- titanium(II) bromide (TiBr$_2$) [Fm$\bar{3}$m]: DFT (PBEsol) cell volume (Z = 4) 276.9 Å³, volume per atom 23.08 Å³
- BaAl$_2$Si$_2$ [Pnma]: r2SCAN meta-GGA cell volume 468.6 Å³, number of atoms in the cell 20, volume per atom 23.43 Å³
- pyrite-type zinc disulfide: r2SCAN meta-GGA cell volume 210.6 Å³, number of formula units Z 4
- Ti$_4$SbN$_2$S [P$\bar{6}$m2]: r2SCAN meta-GGA cell volume 106.5 Å³, number of atoms in the cell 8, volume per atom 13.31 Å³
- Pd$_7$Li [Fm$\bar{3}$m]: r2SCAN+rVV10 cell volume (32 atoms) 460.5 Å³
- MgNb2O6 [P42/mnm]: r2SCAN+rVV10 cell volume 203.8 Å³, number of atoms in the cell 18
- Cu3Mo13 [Amm2]: r2SCAN meta-GGA cell volume 481.0 Å³, number of formula units Z 2
- Hf3ZrS8 [Pmmm]: MACE-MPA-0 (machine-learned potential) cell volume 241.0 Å³, number of formula units Z 1
- BaGa$_2$As$_2$ [P2$_1$/c]: PET-MAD-S 1.6+D3(BJ) (machine-learned potential) cell volume 505.8 Å³, number of atoms in the cell 20
- CaZr3N4 [Pm-3m]: r2SCAN meta-GGA cell volume (8 atoms) 99.20 Å³
- MgCdSn2O6 [R3]: DFT-LDA cell volume (hexagonal axes) 353.4 Å³, number of atoms in the cell 30
- tin(II) bromide iodide (SnIBr) [Pnma]: r2SCAN meta-GGA cell volume (Z = 4) 441.4 Å³
- SrCaW$_2$O$_8$ [I$\bar{4}$]: DFT (PBE) cell volume 345.7 Å³, number of atoms in the cell 24
- ferrous perrhenate (FeRe$_2$O$_8$) [C2/m]: r2SCAN+U+rVV10 cell volume (22 atoms) 317.5 Å³
- ordered SnSe$_{1.75}$S$_{0.25}$ [R3m]: DFT (PBE) cell volume (hexagonal axes, 36 atoms) 997.7 Å³
- fcc titanium: MEAM (force field) cell volume (4 atoms) 70.61 Å³